[r²SCAN] CaPd2Al5 (space group Immm): calculated VBM–CBM gap = 0.00 eV